With r²SCAN, we obtain for Au2AgRbSe2 in C2/m a conventional cell volume of 361.2 Å³ and a number of formula units Z of 2.
Calculations on BeRb4P2 in R-3m with PET-MAD-S 1.6 (machine-learned potential) yield a unit cell volume (hexagonal axes) of 752.5 Å³ and a number of formula units Z of 3.
With HSE06, we obtain for Al2BaGeO6 in R-3 a cell volume V (hexagonal axes) of 391.5 Å³, a number of atoms in the cell of 30 and a volume per atom of 13.05 Å³.
Calculations on Ba3Lu2O7 in I4/mmm with r²SCAN yield a unit cell volume (24 atoms) of 400.6 Å³ and a volume per atom of 16.69 Å³.
With CHGNet 0.3.0 (machine-learned potential), we obtain for Fe2LuO4 in R-3m a unit-cell volume (hexagonal axes, Z = 3) of 263.0 Å³.
Calculations on TiCa2SiO6 in P4/mmm with SevenNet-l3i5 (machine-learned potential) yield a volume of the conventional unit cell of 105.3 Å³ and a number of atoms in the cell of 10.
Calculations on C5H4N2O3Se2 in P-1 with r²SCAN+D4 yield a cell volume (32 atoms) of 375.6 Å³ and a volume per atom of 11.74 Å³.
Calculations on BiSnSbSe4 in R3m with optB86b-vdW yield a unit cell volume (hexagonal axes) of 582.0 Å³ and a number of atoms in the cell of 21.
Calculations on CoAgAl in P3m1 with PET-OMat-S (machine-learned potential) yield a unit cell volume of 43.41 Å³ and a number of formula units Z of 1.
With r²SCAN, we obtain for Pt2CdSe3 in P-3m1 a cell volume V of 253.9 Å³, a number of formula units Z of 2 and a volume per atom of 21.16 Å³.
With PBE+D3(BJ), we obtain for LaAl2Zn2 in P-3m1 a unit cell volume (Z = 1) of 110.5 Å³.
With r²SCAN, we obtain for In2ZnSc in Ama2 a conventional cell volume of 329.0 Å³ and a number of atoms in the cell of 16.